First-principles data

Calculations on Nb5Pd4P4 in I4/m with DFT (r2SCAN) yield an energy above hull of 18 meV/atom, a cohesive energy of 5.60 eV/atom, a states at Fermi level of 0.41 per eV per atom, an unenhanced Sommerfeld coefficient of 12.6 mJ/(mol K²) and a density of 8.62 g/cm³.